First-principles data

r2SCAN run on LaPO4 [Cmcm] finished: volume of the conventional unit cell (24 atoms) = 336.2 Å³, volume per atom = 14.01 Å³
HSE06 run on monoclinic Br1 Ca4 I1 P2 [P2/m, monoclinic] finished: unit-cell volume (8 atoms) = 229.6 Å³
r2SCAN run on tetragonal Al4 As1 P1 Sb2 [I4̄2m, tetragonal] finished: volume of the conventional unit cell = 810.8 Å³, number of atoms in the cell = 32
PBEsol run on trigonal La1 O6 Y3 [P3m1, trigonal] finished: unit cell volume (Z = 1) = 139.4 Å³, volume per atom = 13.94 Å³
PBE run on monoclinic Au1 Cs1 Cu2 Se2 [C2/m, monoclinic] finished: cell volume (12 atoms) = 385.3 Å³
TM run on tetragonal Au2 Ce1 P2 [I4/mmm, tetragonal] finished: conventional cell volume (Z = 2) = 182.4 Å³
HSE06 run on tetragonal Co1 Pd1 Ti6 [I4/mmm, tetragonal] finished: cell volume V = 248.6 Å³, number of formula units Z = 2
r2SCAN run on cubic In1 La2 Mg1 [Fm3̄m, cubic] finished: cell volume V = 497.8 Å³, number of formula units Z = 4
r2SCAN run on Ba11Mg8Bi14 [C2/m] finished: cell volume (Z = 2) = 2429 Å³, volume per atom = 36.81 Å³
r2SCAN run on monoclinic Cr2 Mo2 V3 [C2/m, monoclinic] finished: unit cell volume (14 atoms) = 190.3 Å³
MACE-MPA-0 (machine-learned potential) run on tetragonal Ba2 Bi1 O6 Ta1 [P4/mmm, tetragonal] finished: cell volume V (Z = 1) = 163.6 Å³
r2SCAN run on tetragonal C4 Ge1 Si5 [I4̄m2, tetragonal] finished: unit cell volume = 238.5 Å³, number of formula units Z = 2
PBE run on tetragonal Al4 Mo1 Re3 [P4mm, tetragonal] finished: unit cell volume (Z = 1) = 116.9 Å³
HSE06+D3 run on monoclinic Li2 Se3 Sn1 [Cc, monoclinic] finished: unit cell volume = 573.4 Å³, number of atoms in the cell = 24
PBEsol run on orthorhombic Ge1 K1 Te1 [Cmcm, orthorhombic] finished: conventional cell volume = 429.1 Å³, number of formula units Z = 4, volume per atom = 35.76 Å³
r2SCAN run on CrHf2CN2 [C2/m] finished: cell volume = 265.0 Å³, number of formula units Z = 4
BEEF-vdW run on cubic Au1 Mn4 Rh3 Sb4 [P4̄3m, cubic] finished: unit cell volume (12 atoms) = 241.3 Å³
r²SCANh run on CaPbZr2O6 [Pmc21] finished: unit cell volume (Z = 2) = 270.8 Å³
r2SCAN run on monoclinic Ba4 S5 Se1 [Cm, monoclinic] finished: unit cell volume = 605.7 Å³, number of atoms in the cell = 20
r2SCAN run on tetragonal Fe5 Ga1 In2 [P4/mmm, tetragonal] finished: volume of the unit cell (Z = 2) = 232.2 Å³, volume per atom = 14.51 Å³
r2SCAN run on monoclinic Al1 Mg1 N3 Sr2 [Cm, monoclinic] finished: unit-cell volume (Z = 2) = 210.0 Å³
r²SCAN+rVV10 run on orthorhombic Ag1 Au1 I4 K2 [Fmm2, orthorhombic] finished: unit-cell volume = 1212 Å³, number of formula units Z = 4
r²SCAN+rVV10 run on CoSc2O [R-3m] finished: unit cell volume (hexagonal axes, Z = 3) = 161.1 Å³
B3LYP run on chalcopyrite CuAlSe₂ finished: cell volume V = 366.6 Å³, number of formula units Z = 4